Computed values

CaCuIn6 [P4/mmm] by r²SCAN => 450 nm reflectance 73 %, 550 nm reflectance 69 %, 633 nm reflectance 70 %, 650 nm reflectance 70 %
rhombohedral potassium holmium actinium sulfide (K<sub>4</sub>HoAc<sub>3</sub>S<sub>8</sub>) [#166] by r2SCAN+rVV10 (remark: 4f levels left out) => energy above the hull (EAH) 23 meV atom⁻¹, ρ<sub>calc</sub> 4.46 g/cm³, ΔH<sub>f</sub> (incl. SOC) -2.160 eV per atom
orthorhombic MgSeO<sub>4</sub> [#63], Mg vacancy defect (VMg) by r2SCAN with HSE06 band edges => photoluminescence linewidth at 300 K for recombination of a conduction-band electron with the defect in charge state -1 0.79 eV
rhombohedral hafnium niobium germanide (HfNbGe<sub>2</sub>) [#166] by GGA-PBEsol => minimum optical phonon frequency ω<sub>min</sub> at the Γ point (imaginary modes negative) 126.6 cm⁻¹, phonon-limited in-plane resistivity ρ<sub>ab</sub> at 300 K 50.16 μΩ-cm, e-ph resistivity at 300 K (I ∥ c) 68.86 μΩ-cm, electron-phonon coupling constant λ 0.712, mean free path l<sub>e</sub> of conduction electrons at 300 K 2.921 nm